Compound, Symmetry, Functional, Minimum optical phonon frequency ω_min at the Γ point (imaginary modes negative) [cm^-1], ε_∞ (isotropic average), Direction-averaged lattice contribution to the thermal conductivity at 300 K [W/m·K], κ_lat ⊥ c at 300 K [W/m·K], κ_L along the c axis at 300 K [W/m·K], Directionally averaged lattice thermal conductivity at 300 K without isotope scattering [W/m·K]
trigonal NaLiMgTe2, No. 156, PBEsol, 56.77, 5.504, 2.071, 2.456, 1.300, 2.096